DFT results

We ran HSE06 on the N(As) defect in monoclinic Ti2Rh2SbAs (Pm, monoclinic) (1a position with (x, y, z) = (0.25, 0, 0.24)) and found that its charge-state transition level (-3/-4) referenced to the VBM is 1.19 eV and its charge-state transition level (-3/-4) under the CBM is 0.30 eV.
When the O(i) defect in H-type La2Si2O7 (P-1, triclinic) is calculated with r²SCAN with HSE06 band edges, the charge-state transition level (+2/+1) referenced to the VBM is 0.50 eV, the charge-state transition level (+2/+1) under the CBM is 6.34 eV, the charge-state transition level (+1/0) referenced to the VBM is 1.23 eV, the charge-state transition level (+1/0) under the CBM is 5.61 eV, the charge-state transition level (0/-2) referenced to the VBM is 2.49 eV and the charge-state transition level (0/-2) under the CBM is 4.35 eV.
We ran HSE06 on the Cr(Er) defect in monoclinic NaErO2 (C2/c, monoclinic) (4e site (0, 0.31, 0.25)) (remark: 4f levels left out) and found that its charge-state transition level (+2/+1) referenced to the VBM is 0.64 eV, its charge-state transition level (+2/+1) under the CBM is 5.24 eV, its charge-state transition level (+1/0) referenced to the VBM is 1.46 eV, its charge-state transition level (+1/0) under the CBM is 4.42 eV, its charge-state transition level (0/-1) referenced to the VBM is 4.22 eV and its charge-state transition level (0/-1) under the CBM is 1.65 eV.
We ran HSE06 on the (F(O) + N(O)) complex in beta-Ga2O3 (remark: F_O–N_O(+4) may not be converged) and found that its charge-state transition level (+4/+2) referenced to the VBM is 0.65 eV and its charge-state transition level (+4/+2) under the CBM is 3.53 eV.